First-principles data

Within r²SCAN with HSE06 band edges, a Si monovacancy (VSi) in orthorhombic Sr2Si in Pnma (remark: further charges may be stable) is found to have an unpaired electron number in the q = +2 state of 0.00 and an unpaired electron number in the q = +1 state of 1.